DFT results

Calculations on orthorhombic MoYO₃ (Pnma, orthorhombic) (under uniaxial strain of +2.4% in the [001] direction) with r2SCAN (remark: not the ground state) yield a largest atomic spin magnetic moment of 1.925 μB, an elastic strain energy of 3.326 meV per atom and a longitudinal stress in uniaxial tension (+) or compression (−) of 3.673 GPa.
Calculations on trigonal SnSb₂O₆ (P-31m, trigonal) with r2SCAN (remark: without LO-TO splitting) yield a maximum zone-center phonon frequency (no LO-TO splitting) of 652 cm^-1.
With optB88-vdW, we obtain for cubic IrNbTaHf (F-43m, cubic) a lowest Γ-point phonon frequency excluding acoustic modes (imaginary reported as negative) of 135.6 cm^-1.
Calculations on LuPrO₃ perovskite with r2SCAN yield a bulk modulus −V(∂P/∂V) of 156 GPa.
Calculations on IrRh3Al12 (Imm2) with SCAN yield an average DOS within approximately ±0.4 eV of the Fermi level of 0.217 states/eV per atom.
Calculations on LaRh₂ in contact with SiGe(110) with r2SCAN yield an interfacial energy γ of -0.46 J m⁻².
With r²SCAN+rVV10 shifted to the HSE06 gap, we obtain for CuC10N2H8Br4 (P-1) a lowest photon energy with direct absorption coefficient α_dir ≥ 1 μm⁻¹ of 3.29 eV, a computed blueshift of the absorption onset from the bandgap of 0.48 eV, a lowest photon energy with direct absorption coefficient α_dir ≥ 10 μm⁻¹ of 4.02 eV, an optical absorption coefficient for vertical transitions at a wavelength of 589 nm of 0.00 per μm and a theoretical maximum power conversion efficiency of a 0.5 μm thick solar cell from direct absorption of 1.6 %.
Calculations on the yttrium-titanium pair (Y(Hf)–Ti(Hf)) in HZO (Pc, monoclinic) (ordered alloy) with PBE0 yield a (0/1−) acceptor level above the valence band of 1.11 eV, a (1−/2−) double acceptor level above the valence band of 4.33 eV and a (2−/3−) triple acceptor level above the valence band of 5.67 eV.